Computed values

| compound | symmetry | functional | distance to the next valence band [eV] |
|---|---|---|---|
| NaTl3Mo2O8 | P-3m1, #164 | r²SCAN | 0.88 |
| NaBaMoN3 | C2/c, #15 | r²SCAN | 0.33 |
| Cs2Cu2HfS4 | C2/m, #12 | r²SCAN | 0.33 |
| Zr3Ni3As4 | I-43d, #220 | r²SCAN | 0.00 |
| InPTe4 | P-42c, #112 | r²SCAN+rVV10 | 0.02 |
| CaIn2P2 | R-3m, #166 | r²SCAN+rVV10 | 0.94 |
| CuSbOS | P4/nmm, #129 | r²SCAN | 0.69 |
| Ba3ErSb3 | C2/c | r²SCAN+rVV10 | 0.51 |